r2SCAN predicts that Sr2NiPtZn6 (Fm-3m) has an unscreened intraband plasma energy of 3.68 eV, a first (lowest) plasmon energy of 12.22 eV, a solar absorptance of an opaque sample of 54 %, a T_lum (film thickness 10 nm) of 35 % and an average interband contribution to Im(ε) in the 800–2500 nm range of 10.